According to DFT-r2SCAN, Sc₄CuC₂S (space group P6̄m2, no. 187) has a permittivity at 633 nm (ε1) of 14 and a permittivity at 633 nm (ε2) of 14.
According to r²SCAN, from the Fermi surface, Co5Ga (space group C2/m) has a mean plasma frequency of 5.68 eV.
At the PET-OMat-S (machine-learned potential) level, Ta₂W₃Mo₄ (space group P3̄m1, no. 164) shows a bulk modulus of 256 GPa.
According to r²SCAN+rVV10, HgGeAsBr (space group P3m1, no. 156) has an energy above hull of 64 meV/atom, a cohesive energy of 2.56 eV/atom, a density of 6.64 g/cm³ and a formation energy with spin-orbit coupling of -0.223 eV/atom.
At the DFT-r2SCAN level, a (100)-oriented UPt₄Au surface (space group F4̄3m, no. 216) (terminated by half a layer of Au, with 2 Pt beneath) shows an outer atoms move out from slab middle (Au) of -0.26 Å.
At the r²SCAN+U level, BaCo₂RuO₅ (space group P1, no. 1) shows a formation energy of -1.69 eV per atom.
At the DFT-r2SCAN level, Mn₂₃C₆ (space group Fm3̄m, no. 225) shows a states at the Fermi level of 0.38 per eV per atom.
At the r²SCAN with spin–orbit coupling level, SrSnSeS (space group Pmm2, no. 25) (remark: The undoped crystal's own electrons and holes change the coefficient by 10 μV/K or more up to 10¹⁸ per cm³ at 600 K and up to 10¹⁹ at 900 K, and the second set's often at heavier doping and lower temperature too. Those values hang on the gap, and on giving electrons and holes the same relaxation time. r2SCAN usually makes a gap too narrow. HSE06 gives these bands a gap of 0.47 eV) shows a undoped Seebeck coefficient (c, 300 K) of -141 μV/K, a undoped Seebeck coefficient (c, 600 K) of -109 μV/K and a undoped Seebeck coefficient (c, 900 K) of -107 μV/K.
At the r²SCAN+rVV10 level, Mg₃WN₄ (space group Pm, no. 6) shows a net magnetic moment of 0.00 μB per atom.
At the r²SCAN with HSE06 band edges level, a copper monovacancy in SrLuCuS₃ (space group Cmcm, no. 63) (at the allowed chemical potentials that minimize its formation energy) shows a formation energy with Fermi level at valence band top (charge +1) of 0.96 eV, a formation energy with Fermi level at valence band top (charge 0) of 0.92 eV and a formation energy with Fermi level at valence band top (charge -1) of 0.97 eV.
At the DFT-r2SCAN level, thortveitite (Sc2Si2O7) (space group C2/m) shows a thermal expansion at 300 K (a) of 3.3 ppm/K, a thermal expansion at 300 K (b) of 3.9 ppm/K and a thermal expansion at 300 K (c) of 1.4 ppm/K. As measured, it has a linear thermal expansion coefficient of 5.37 10⁻⁶/K (ceramic, 298 to 1723 K).
According to DFT-r2SCAN, a (210)-oriented Mo₄ReSi₃ surface (space group I4/mcm, no. 140) has a work function of 4.50 eV.
According to r²SCAN+rVV10, a (010)-oriented Ba₅Bi₂O₂ surface (space group Ima2, no. 46) has a surface energy of 0.59 J/m².
At the DFT-r2SCAN level, RuIrF₆ (space group R3̄, no. 148) shows an elastic constant (C11) of 94.0 GPa, an elastic constant (C12) of 26.0 GPa, an elastic constant (C13) of 54.2 GPa, an elastic constant (C33) of 96.4 GPa, an elastic constant (C44) of 57.0 GPa and an elastic constant (C14) of -28.3 GPa.
According to r²SCAN with spin–orbit coupling, Sr₂AtO₆H (space group P1, no. 1) has a valence spin splitting of 6 meV, a valence spin splitting coefficient α of 0.06 eV Å, a conduction spin splitting of 0.00 meV and a conduction spin splitting coefficient α of 0.06 eV Å.
At the PET-OMAD-S (machine-learned potential) level, MgTl₂P₂ (space group P6₃/mmc, no. 194) shows a volume of 23.8 Å³ per atom.